DFT results

When AlMg15 (#187) is calculated with r²SCAN (remark: metallic, and in good metals electrons carry most of the heat), the bulk over shear modulus is 1.79, the longitudinal sound speed is 6.28 km/s, the transverse sound speed is 3.55 km/s, the mean sound speed is 3.95 km/s, the Debye temperature is 419 K and the minimum lattice thermal conductivity is 0.95 W/(m K). We ran r2SCAN+U on V2Ca3Si3O12 (#2) and found that its bulk over shear modulus is 1.98, its longitudinal sound speed is 8.33 km/s, its transverse sound speed is 4.58 km/s, its mean sound speed is 5.10 km/s, its Debye temperature is 683 K and its minimum lattice thermal conductivity is 2.0 W/(m K). When Cr3Pt12Al (P4/mmm) is calculated with r²SCAN (remark: metallic, and in good metals electrons carry most of the heat), the bulk over shear modulus is 2.71, the longitudinal sound speed is 4.50 km/s, the transverse sound speed is 2.24 km/s, the mean sound speed is 2.51 km/s, the Debye temperature is 304 K and the minimum lattice thermal conductivity is 0.83 W/(m K). We ran r²SCAN on TiIrZn2 (Pmmn) (remark: metallic, and in good metals electrons carry most of the heat) and found that its bulk over shear modulus is 2.48, its longitudinal sound speed is 4.88 km/s, its transverse sound speed is 2.50 km/s, its mean sound speed is 2.80 km/s, its Debye temperature is 344 K and its minimum lattice thermal conductivity is 0.94 W/(m K). We ran r²SCAN on AlGa3Ni4 (#123) (remark: metallic, and in good metals electrons carry most of the heat) and found that its bulk over shear modulus is 3.04, its longitudinal sound speed is 5.58 km/s, its transverse sound speed is 2.67 km/s, its mean sound speed is 3.00 km/s, its Debye temperature is 391 K and its minimum lattice thermal conductivity is 1.2 W/(m K). We ran r²SCAN on InAuHf4N2 (#187) (remark: metallic, and in good metals electrons carry most of the heat) and found that its bulk over shear modulus is 1.78, its longitudinal sound speed is 4.73 km/s, its transverse sound speed is 2.68 km/s, its mean sound speed is 2.98 km/s, its Debye temperature is 350 K and its minimum lattice thermal conductivity is 0.87 W/(m K). When TiBaO3 (#11) is calculated with r²SCAN, the bulk over shear modulus is 2.43, the longitudinal sound speed is 4.63 km/s, the transverse sound speed is 2.38 km/s, the mean sound speed is 2.67 km/s, the Debye temperature is 297 K and the minimum lattice thermal conductivity is 0.73 W/(m K). In the lab, TiBaO3 (P4mm) shows a longitudinal speed of sound of 5470 m/s (298 K, poled ceramic, along poling axis, constant D (piezoelectrically stiffened)) and a transverse speed of sound of 3160 m/s (298 K, poled ceramic, constant D). When CoAg3F6 (#14) is calculated with r2SCAN+U, the bulk over shear modulus is 7.07, the longitudinal sound speed is 3.52 km/s, the transverse sound speed is 1.21 km/s, the mean sound speed is 1.38 km/s, the Debye temperature is 172 K and the minimum lattice thermal conductivity is 0.58 W/(m K). When ZnHfPN (#166) is calculated with r²SCAN, the bulk over shear modulus is 2.14, the longitudinal sound speed is 5.18 km/s, the transverse sound speed is 2.78 km/s, the mean sound speed is 3.10 km/s, the Debye temperature is 376 K and the minimum lattice thermal conductivity is 0.99 W/(m K). When Ru4ScY3 (#123) is calculated with r²SCAN (remark: metallic, and in good metals electrons carry most of the heat), the bulk over shear modulus is 2.48, the longitudinal sound speed is 4.91 km/s, the transverse sound speed is 2.51 km/s, the mean sound speed is 2.82 km/s, the Debye temperature is 316 K and the minimum lattice thermal conductivity is 0.79 W/(m K). We ran r²SCAN on Al3NiLa (#62) (remark: metallic, and in good metals electrons carry most of the heat) and found that its bulk over shear modulus is 1.49, its longitudinal sound speed is 5.65 km/s, its transverse sound speed is 3.36 km/s, its mean sound speed is 3.72 km/s, its Debye temperature is 417 K and its minimum lattice thermal conductivity is 0.98 W/(m K). When Ba4Te3S (#13) is calculated with r2SCAN+rVV10, the bulk over shear modulus is 1.74, the longitudinal sound speed is 3.53 km/s, the transverse sound speed is 2.02 km/s, the mean sound speed is 2.24 km/s, the Debye temperature is 194 K and the minimum lattice thermal conductivity is 0.36 W/(m K).